First-principles data

Task: estimate the hybrid DFT (HSE06) result for Sc substituting for Pb in K2PbO3 (space group Cmc21) (1 in 6).
Answer: energy of substitution -5.10 eV

Task: estimate the DFT (PBEsol) result for CaAg2S2 (space group P-3m1).
Answer: bulk modulus K 71 GPa

Task: estimate the DFT (r2SCAN) result for Nb4ZnC3 (space group P63/mmc).
Answer: ε2 at 0.5 eV excluding the intraband (Drude) term 40, ε2 at 0.75 eV excluding the intraband (Drude) term 34, ε2 at 1 eV excluding the intraband (Drude) term 37, ε2 at 1.25 eV excluding the intraband (Drude) term 36, ε2 at 1.5 eV excluding the intraband (Drude) term 40 and ε2 at 2 eV excluding the intraband (Drude) term 30

Q: What does r2SCAN with HSE06 band edges give for interstitial oxygen (O_i) in BaNiO2 (space group Cmcm)?
A: The relaxation energy E_rel (hole capture, initial charge -2) is 0.57 eV, the average phonon energy ⟨ħω⟩ for hole trapping at a defect of charge -2 is 18 meV and the lower bound on the electron–phonon coupling strength (Huang–Rhys S) for hole capture at defect charge -2 is 31.2.

Task: estimate the hybrid DFT (HSE06) result for a random solid solution of ZnS0.933O0.067 (space group P63mc).
Answer: calculated Eg (with SOC) 2.97 eV and calculated bowing constant of the band gap 6.24 eV

Q: What does r2SCAN+rVV10 give for orthorhombic ScSi(001) covered by cubic V3Sb(100)?
A: The work of interfacial separation is 3.03 J/m2, the shortest distance across the interface is 2.36 Å and the interfacial contact potential is -0.23 eV.

Q: What does DFT (r2SCAN) give for LaCe2Pd2Cu2Si4 (space group Immm)?
A: The number of electrons in occupied 3p states per Si atom is 3.1 and the EF-referenced center of mass of the occupied Si 3p partial DOS is -2.71 eV.

Q: What does DFT (r2SCAN) give for the (010) surface of Mn3CuAl4 (space group Pmmm)?
A: The γ_surf is 1.68 J/m2.